Simulation summary

r2SCAN meta-GGA predicts that Gd4Hf3O12 (space group P-1) has a first-neighbor distance r(Hf–O) of 2.06 Å and a first-neighbor distance r(Gd–O) of 2.21 Å.

r2SCAN meta-GGA gives FeIr3Y2 (space group R-3m) a first-neighbor distance r(Fe–Ir) of 2.57 Å and a first-neighbor distance r(Y–Ir) of 2.96 Å.

r2SCAN meta-GGA gives La3Ru2In3 (space group C2/m) a first-neighbor distance r(La–Ru) of 2.57 Å, a first-neighbor distance r(Ru–In) of 2.74 Å, a nearest-neighbour In–In distance of 3.34 Å and a first-neighbor distance r(La–In) of 3.34 Å.

r2SCAN meta-GGA gives TmAgSe2 (space group P212121) a first-neighbor distance r(Ag–Se) of 2.70 Å and a first-neighbor distance r(Tm–Se) of 2.81 Å.

r²SCAN+rVV10 gives RbLiUSe3 (space group P21/m) a first-neighbor distance r(Li–Se) of 2.53 Å, a first-neighbor distance r(U–Se) of 2.75 Å and a first-neighbor distance r(Rb–Se) of 3.50 Å.

r²SCAN+U gives AgCoRhF6 (space group P312) a first-neighbor distance r(Rh–F) of 1.99 Å, a first-neighbor distance r(Co–F) of 2.05 Å and a first-neighbor distance r(Ag–F) of 2.43 Å.

r²SCAN+U+rVV10 gives K2Mo2O5(C2O4)2·2H2O (space group P21/c) a first-neighbor distance r(H–O) of 0.98 Å, a first-neighbor distance r(C–O) of 1.22 Å, a first-neighbor distance r(Mo–O) of 1.70 Å and a first-neighbor distance r(K–O) of 2.68 Å.

r2SCAN meta-GGA predicts that B2BaO6Ru (space group R-3c) has a first-neighbor distance r(B–O) of 1.37 Å, a first-neighbor distance r(Ru–O) of 1.99 Å and a first-neighbor distance r(Ba–O) of 2.72 Å.

r2SCAN meta-GGA gives AlPdYb (space group Pnma) a first-neighbor distance r(Pd–Al) of 2.57 Å and a first-neighbor distance r(Yb–Pd) of 2.92 Å.

r²SCAN+rVV10 predicts that SrInPuCl6 (space group P-31c) has a first-neighbor distance r(Pu–Cl) of 2.73 Å, a first-neighbor distance r(Sr–Cl) of 2.89 Å and a first-neighbor distance r(In–Cl) of 3.15 Å.

r2SCAN meta-GGA gives Ac2Hg3O6 (space group C2/m) a first-neighbor distance r(Hg–O) of 1.97 Å and a first-neighbor distance r(Ac–O) of 2.48 Å.

r2SCAN meta-GGA predicts that In2PdSc (space group I4/mmm) has a first-neighbor distance r(Pd–In) of 2.77 Å, a first-neighbor distance r(Sc–Pd) of 2.88 Å and a first-neighbor distance r(Sc–In) of 3.13 Å.

r2SCAN meta-GGA gives InSr2Zn5 (space group Cmcm) a nearest-neighbour Zn–Zn distance of 2.57 Å, a first-neighbor distance r(Zn–In) of 2.78 Å and a first-neighbor distance r(Sr–Zn) of 3.23 Å.

r2SCAN meta-GGA predicts that Al4MnPt2 (space group R-3m) has a first-neighbor distance r(Pt–Al) of 2.52 Å and a first-neighbor distance r(Mn–Al) of 2.67 Å.

r2SCAN meta-GGA gives GaRh2Zn2 (space group P4/mbm) a first-neighbor distance r(Rh–Ga) of 2.40 Å and a first-neighbor distance r(Rh–Zn) of 2.58 Å.

r²SCAN+rVV10 predicts that CdIn2SeTe3 (space group P1) has a first-neighbor distance r(In–Se) of 2.62 Å, a first-neighbor distance r(Cd–Se) of 2.67 Å and a first-neighbor distance r(In–Te) of 2.79 Å.